DFT results

orthorhombic RuCoAl [Cmcm] | PBEsol+DMFT | electronic heat capacity coefficient γ: 43.14 mJ/(mol K²)
trigonal IrCo [P-3m1] | PBEsol+DMFT | electronic heat capacity coefficient γ: 23.74 mJ/(mol K²)
hexagonal HfNbCSn [P63mc] | PBEsol+DMFT | electronic heat capacity coefficient γ: 6.304 mJ/(mol K²)
NiAs-type titanium(II) selenide (TiSe) | PBEsol+DMFT | electronic heat capacity coefficient γ: 4.994 mJ/(mol K²)
MgCo2Pb [P4/mmm] | PBEsol+DMFT | electronic heat capacity coefficient γ: 8.312 mJ/(mol K²)
Ti3Cu4 [I4/mmm], -1.6% uniaxial strain along [001] | PBEsol+DMFT | electronic heat capacity coefficient γ: 15.505 mJ/(mol K²)
B2 CoAl [Pm-3m] | PBEsol+DMFT | electronic heat capacity coefficient γ: 2.100 mJ/(mol K²)
tetragonal Pd2PtNi9 [P4/mmm] | PBEsol+DMFT | electronic heat capacity coefficient γ: 194.3 mJ/(mol K²)
tetragonal BaRuP [P4/nmm], (100)-oriented surface, thickness t = 4.0 Å | PBEsol+DMFT | electronic heat capacity coefficient γ: 6.900 mJ/(mol K²)
B2 TaRu, under 1.5 GPa | PBEsol+DMFT | electronic heat capacity coefficient γ: 9.594 mJ/(mol K²)
orthorhombic Au3Pd [Fmmm] | PBEsol+DMFT | electronic heat capacity coefficient γ: 2.756 mJ/(mol K²)
hexagonal CoCN2 (cobalt cyanamide) [P63/mmc] | PBEsol+DMFT | electronic heat capacity coefficient γ: 4.688 mJ/(mol K²)
tetragonal CaCoAuSi2 [I-4m2] | PBEsol+DMFT | electronic heat capacity coefficient γ: 19.460 mJ/(mol K²)
TaVN [P-3m1], on the lattice of TaNbN | PBEsol+DMFT | electronic heat capacity coefficient γ: 4.629 mJ/(mol K²)
tetragonal LaFeGe3 [I4mm], (001) in-plane biaxial strain of -2.25% | PBEsol+DMFT | electronic heat capacity coefficient γ: 6.250 mJ/(mol K²)
Co2Ru4Ni6Cu3 [C2/m], -1.5% uniaxial strain along [010] | PBEsol+DMFT | electronic heat capacity coefficient γ: 79.21 mJ/(mol K²)
Ti2Mn2Co2GaAl [P-4m2] | PBEsol+DMFT | electronic heat capacity coefficient γ: 87.28 mJ/(mol K²)
tetragonal Co2NiAl [I-4m2], (100)-oriented surface, thickness t = 3.6 Å | PBEsol+DMFT | electronic heat capacity coefficient γ: 44.68 mJ/(mol K²)
rhombohedral CoPtSi4 [R-3m] | PBEsol+DMFT | electronic heat capacity coefficient γ: 2.658 mJ/(mol K²)
monoclinic CoRu5Sn6 [C2/m], (001) in-plane biaxial strain of -1.2% | PBEsol+DMFT | electronic heat capacity coefficient γ: 68.02 mJ/(mol K²)
tetragonal Zr2NbCN2 [I4/mmm] | PBEsol+DMFT | electronic heat capacity coefficient γ: 4.344 mJ/(mol K²)
trigonal MgCuS2 [P3m1] | PBEsol+DMFT | electronic heat capacity coefficient γ: 5.684 mJ/(mol K²)
orthorhombic CoB (cobalt monoboride) [Cmcm] | PBEsol+DMFT | electronic heat capacity coefficient γ: 1.966 mJ/(mol K²); vs experiment: CoB (Pnma): Sommerfeld coefficient 0.66 mJ/(mol K²)
trigonal ScNb3C2P2 [P3m1], under uniaxial strain of +1% in the [1-100] direction, other dimensions fixed | PBEsol+DMFT | electronic heat capacity coefficient γ: 4.704 mJ/(mol K²)
monoclinic Pt2Ni5 [C2/m], (001)-oriented surface, thickness t = 11.3 Å | PBEsol+DMFT | electronic heat capacity coefficient γ: 85.82 mJ/(mol K²)
tetragonal SrRhIrGe2 [I-4m2] | PBEsol+DMFT | electronic heat capacity coefficient γ: 3.055 mJ/(mol K²)
NiGe2 [Fm-3m] | PBEsol+DMFT | electronic heat capacity coefficient γ: 2.784 mJ/(mol K²)
hexagonal Ti2Hf3CN4 [P-6m2] | PBEsol+DMFT | electronic heat capacity coefficient γ: 11.49 mJ/(mol K²)
trigonal AgAuNiSn [P3m1] | PBEsol+DMFT | electronic heat capacity coefficient γ: 4.100 mJ/(mol K²)
rhombohedral Sr4CoAg3 [R-3m] | PBEsol+DMFT (remark: not the ground state) | electronic heat capacity coefficient γ: 68.528 mJ/(mol K²)
tetragonal Fe2IrAl3 [P4/mmm], (110)-oriented surface, thickness t = 8.2 Å | PBEsol+DMFT | electronic heat capacity coefficient γ: 76.44 mJ/(mol K²)
trigonal Ni2PtAl3 [P3m1], (10-10) in-plane biaxial strain of +1% | PBEsol+DMFT | electronic heat capacity coefficient γ: 8.208 mJ/(mol K²)